Calculated properties

Crystal, Space group, System, Functional, Conduction band minimum below the vacuum level [eV]
BaCu2O3, Cmmm, "(001) surface, ending in half a plane of Ba over Cu2O3, from the bulk band edges", r2SCAN, 0.97
Rb2Zn3S4, Ibam, "(010) surface, ending in Zn over 2 S, from the bulk band edges", HSE06, 2.05
Gd3YO6, R-3, "(10-11) surface, ending in half a plane of Gd over O and O, from the bulk band edges", r2SCAN, 0.82
Cs₂TeO₄ (001), "Pnma, #62", "outermost layer Cs, subsurface 2 O, from the bulk band edges", HSE06, 1.75